DFT results

formula, symmetry, theory, total magnetization [μB per formula unit]
ZnBaNa2, "P4mm, no. 99", DFT-r2SCAN, 0.00
Sr3TeO6, P21/c, DFT-r2SCAN, 0.00